Cs2KAl3Bi3H3 [R3] by r²SCANh → CsAlBiH–KAlBiH mixing energy (P3m1 endmembers as reference) 4.345 meV atom⁻¹